Calculated properties

[PBEsol] FePd4Ni4 [C2/m]: volume of the unit cell (18 atoms) = 225.2 Å³
[PBEsol] ZrHfCSe [R3m]: volume of the unit cell (hexagonal axes) = 188.2 Å³, number of formula units Z = 3, volume per atom = 15.68 Å³
[r2SCAN+rVV10] Nb3Bi5O15 [Pnc2]: volume of the unit cell = 646.8 Å³, number of formula units Z = 2
[SevenNet-l3i5 (machine-learned potential)] Al2ScN3 [P63mc]: volume of the unit cell = 143.4 Å³, number of formula units Z = 2
[r2SCAN] Be2Cd3Se5 [Imm2]: volume of the unit cell = 469.8 Å³, number of atoms in the cell = 20, volume per atom = 23.49 Å³
[HSE06] Be(HCO3)(OH) [P21]: volume of the unit cell = 145.4 Å³, number of atoms in the cell = 16
[r2SCAN] FeCoNiZn [F-43m]: volume of the unit cell = 183.7 Å³, number of formula units Z = 4
[r2SCAN] tungsten mononitride (WN) [P63mc]: volume of the unit cell (Z = 2) = 46.73 Å³
[PBEsol] aluminium arsenate (AlAsO4) [I-4]: volume of the unit cell (Z = 2) = 196.0 Å³
[EAM (force field)] CuZrMg2 [I4/mmm]: volume of the unit cell (16 atoms) = 302.1 Å³
[r2SCAN] ZrRu2Ge2 [I4/mmm]: volume of the unit cell = 166.0 Å³, number of atoms in the cell = 10, volume per atom = 16.60 Å³
[PBEsol] Zr2PbBa3O9 [P-3m1]: volume of the unit cell = 223.6 Å³, number of atoms in the cell = 15, volume per atom = 14.91 Å³
[rev-vdW-DF2] sulfuric anhydride (SO3) [P-421c]: volume of the unit cell (Z = 8) = 430.3 Å³
[SevenNet-0 (machine-learned potential)] BiSnAg [P-43m]: volume of the unit cell (Z = 4) = 337.3 Å³
[r2SCAN] InPd4Mn2Sb [P4/mmm]: volume of the unit cell = 131.0 Å³, number of formula units Z = 1
[HSE06] Al6Tl4TiHf [I-42m]: volume of the unit cell = 497.7 Å³, number of atoms in the cell = 24, volume per atom = 20.74 Å³